Computed values

HSE06+SOC gives electrons in Ca6Si2O (space group Fm-3m) a Seebeck coefficient at 900 K (doping 1e+18 per cm³) of -353 μV/K, a Seebeck coefficient at 900 K (doping 1e+19 per cm³) of -321 μV/K, a Seebeck coefficient at 900 K (doping 1e+20 per cm³) of -156 μV/K and a Seebeck coefficient at 900 K (doping 1e+21 per cm³) of -87 μV/K.
r2SCAN+SOC predicts that electrons in CdZn3O4 (space group P3m1) (remark: The undoped crystal's own electrons and holes change the coefficient by 10 μV/K or more up to 10¹⁸ per cm³ at 900 K, and the second set's often at heavier doping and lower temperature too. Those values hang on the gap, and on giving electrons and holes the same relaxation time. r2SCAN usually makes a gap too narrow. HSE06 gives these bands a gap of 1.70 eV) has a Seebeck coefficient at 900 K (doping 1e+18 per cm³) of -285 μV/K, a Seebeck coefficient at 900 K (doping 1e+19 per cm³) of -218 μV/K and a Seebeck coefficient at 900 K (doping 1e+20 per cm³) of -87 μV/K.
HSE06+SOC predicts that electron transport in elpasolite-type (NH₄)₂NaInF₆ has a Seebeck coefficient at 900 K (doping 1e+18 per cm³) of -560 μV/K, a Seebeck coefficient at 900 K (doping 1e+19 per cm³) of -363 μV/K and a Seebeck coefficient at 900 K (doping 1e+20 per cm³) of -177 μV/K.
HSE06+SOC predicts that electrons in C12H24CaCl2N6O7 (space group C2) has a Seebeck coefficient at 900 K (doping 1e+18 per cm³) of -793 μV/K, a Seebeck coefficient at 900 K (doping 1e+19 per cm³) of -595 μV/K, a Seebeck coefficient at 900 K (doping 1e+20 per cm³) of -396 μV/K and a Seebeck coefficient at 900 K (doping 1e+21 per cm³) of -195 μV/K.
HSE06+SOC predicts that electron transport in Li₃AuS₂ (space group Ibam, orthorhombic) has a Seebeck coefficient at 900 K (doping 1e+18 per cm³) of -581 μV/K, a Seebeck coefficient at 900 K (doping 1e+19 per cm³) of -384 μV/K, a Seebeck coefficient at 900 K (doping 1e+20 per cm³) of -195 μV/K and a Seebeck coefficient at 900 K (doping 1e+21 per cm³) of -50 μV/K.
r2SCAN+SOC gives electron transport in Rb₂AgNbS₄ (space group Fddd, orthorhombic) a Seebeck coefficient at 900 K (doping 1e+18 per cm³) of -796 μV/K, a Seebeck coefficient at 900 K (doping 1e+19 per cm³) of -598 μV/K, a Seebeck coefficient at 900 K (doping 1e+20 per cm³) of -399 μV/K and a Seebeck coefficient at 900 K (doping 1e+21 per cm³) of -200 μV/K.
r2SCAN+SOC predicts that holes in AgInTeSe (space group Cc, monoclinic) (remark: The undoped crystal's own electrons and holes change the coefficient by 10 μV/K or more up to 10¹⁸ per cm³ at 600 K and up to 10¹⁹ at 900 K, and the second set's often at heavier doping and lower temperature too. Those values, of which some even have their sign reversed, hang on the gap, and on giving electrons and holes the same relaxation time. r2SCAN usually makes a gap too narrow. HSE06 gives these bands a gap of 0.81 eV) has a Seebeck coefficient at 900 K (doping 1e+18 per cm³) of -130 μV/K, a Seebeck coefficient at 900 K (doping 1e+19 per cm³) of 317 μV/K, a Seebeck coefficient at 900 K (doping 1e+20 per cm³) of 264 μV/K and a Seebeck coefficient at 900 K (doping 1e+21 per cm³) of 118 μV/K.
r2SCAN+SOC gives electrons in Sr3SnSe4 (space group Pmm2) (remark: The undoped crystal's own electrons and holes change the coefficient by 10 μV/K or more up to 10¹⁸ per cm³ at 900 K, and the second set's often at heavier doping and lower temperature too. Those values hang on the gap, and on giving electrons and holes the same relaxation time. r2SCAN usually makes a gap too narrow. HSE06 gives these bands a gap of 0.98 eV) a Seebeck coefficient at 900 K (doping 1e+18 per cm³) of -450 μV/K, a Seebeck coefficient at 900 K (doping 1e+19 per cm³) of -304 μV/K and a Seebeck coefficient at 900 K (doping 1e+20 per cm³) of -126 μV/K.
r2SCAN+SOC gives electrons in CuInS2 (space group R3m) (remark: The undoped crystal's own electrons and holes change the coefficient by 10 μV/K or more up to 10²⁰ per cm³ at 300 K, up to 10²⁰ at 600 K and up to 10²⁰ at 900 K, and the second set's often at heavier doping and lower temperature too. Those values hang on the overlap, and on giving electrons and holes the same relaxation time. r2SCAN can close a real gap. HSE06 gives these bands a gap of 0.02 eV) a Seebeck coefficient at 900 K (doping 1e+18 per cm³) of -13 μV/K, a Seebeck coefficient at 900 K (doping 1e+19 per cm³) of -15 μV/K, a Seebeck coefficient at 900 K (doping 1e+20 per cm³) of -35 μV/K and a Seebeck coefficient at 900 K (doping 1e+21 per cm³) of -70 μV/K.
r2SCAN+SOC predicts that holes in IrAsSe (space group Pca21) has a Seebeck coefficient at 900 K (doping 1e+18 per cm³) of 779 μV/K, a Seebeck coefficient at 900 K (doping 1e+19 per cm³) of 585 μV/K, a Seebeck coefficient at 900 K (doping 1e+20 per cm³) of 388 μV/K and a Seebeck coefficient at 900 K (doping 1e+21 per cm³) of 200 μV/K.
r2SCAN+SOC gives electron transport in AlVMoO₇ (space group Pnma, orthorhombic) a Seebeck coefficient at 900 K (doping 1e+18 per cm³) of -763 μV/K, a Seebeck coefficient at 900 K (doping 1e+19 per cm³) of -565 μV/K, a Seebeck coefficient at 900 K (doping 1e+20 per cm³) of -365 μV/K and a Seebeck coefficient at 900 K (doping 1e+21 per cm³) of -158 μV/K.
HSE06+SOC predicts that holes in Sn₃Se₂S₂ (space group C2/m, monoclinic) has a Seebeck coefficient at 900 K (doping 1e+18 per cm³) of 426 μV/K, a Seebeck coefficient at 900 K (doping 1e+19 per cm³) of 456 μV/K, a Seebeck coefficient at 900 K (doping 1e+20 per cm³) of 263 μV/K and a Seebeck coefficient at 900 K (doping 1e+21 per cm³) of 97 μV/K.